DFT results

According to r²SCAN, Fe₂Pa₂Ge₂C (C2/m) has a calculated band gap in the presence of spin-orbit coupling of 0.00 eV.